First-principles data

Compound; Space group; Theory; Remark; Result
Fr₂AgBiBr₂Cl₄; I4/mmm; PBEsol; without LO-TO splitting; top zone-centre optical mode 248 1/cm
RbCuCl2F; I4/mcm; r2SCAN+U; -; "maximum local spin magnetic moment μ_spin within a sphere 0.68 μB; energy of the most stable non-altermagnetic spin configuration with respect to the most stable altermagnetic one -6.0 meV per magnetic atom"